DFT results

- Cmcm Fe₃Al₂Si₄(010)/P4mm BaTiO₃(110) interface: r²SCAN+rVV10 shortest film–substrate distance 1.67 angstrom, interfacial dipole energy 0.06 eV
- GaAl4 (R-3m): r2SCAN bulk elastic modulus 85 GPa
- RuAsTe (P2₁/c, #14), Ru vacancy defect: r²SCAN with HSE06 band edges (remark: further charges may be stable) zero-phonon energy for electron capture at a centre of charge 0 0.83 eV, Franck–Condon relaxation energy on electron trapping by the 0 charge state 0.08 eV, emission peak energy for radiative electron capture in charge state 0 0.75 eV, emission FWHM at 300 K for electron capture in charge state 0 0.16 eV
- K₃Al₂Sb₃ (Cmcm, #63): r²SCAN+rVV10 shifted to the HSE06 gap long-wavelength refractive index 2.87, optical dielectric constant 8.22, real part of the complex refractive index at 589 nm 3.34, zero-frequency electronic birefringence Δn(0) 0.578, optical birefringence at 589 nm 0.609, photon energy at which the direct absorption coefficient reaches 1 μm⁻¹ 1.13 eV